Computed values

When BaNiO₃ (barium nickel trioxide) (space group P6₃mc, hexagonal) is calculated with hybrid DFT (HSE06), the computed widest band gap in the vicinity of the Fermi level is 3.223 eV and the computed E_LUMO − E_HOMO is 3.223 eV.

When CaBi₂S₂F₄ (space group I4/mmm, tetragonal) is calculated with DFT (r2SCAN), the ⟨q_Bader⟩(Ca) is 1.70 e, the ⟨q_Bader⟩(Bi) is 1.75 e, the ⟨q_Bader⟩(S) is -0.96 e and the ⟨q_Bader⟩(F) is -0.82 e.

When ZrMn₄Si₂ (space group P4₂/mnm, tetragonal) is calculated with DFT (r2SCAN), the magnetization M is 0.00 μB/atom.

When Y₈RuAu₂ (space group C2/m, monoclinic) is calculated with DFT (r2SCAN), the Vzz(Ru) is -5.22 ×10²¹ V/m², the asymmetry parameter η of the Ru EFG tensor is 0.26, the magnitude of CQ(Ru) is 58.0 MHz and the highest ν_NQR(Ru) is 17.2 MHz.